{"formula": "Co₃MgNiO₈", "sg": "R-3m", "xc": "DFT-HSE06", "largest unsigned sphere-projected magnetic moment among nickel sites [μB]": 1.71, "largest unsigned sphere-projected magnetic moment among cobalt sites [μB]": 1.09, "largest unsigned sphere-projected magnetic moment among oxygen sites [μB]": 0.14}
{"formula": "Cl₆CuTl₂V", "sg": "P-3m1", "xc": "r2SCAN+U+rVV10", "hull distance [meV/atom]": 8, "crystallographic density Dx [g/cm³]": 5.18, "formation energy per atom including spin-orbit coupling [eV per atom]": -1.163}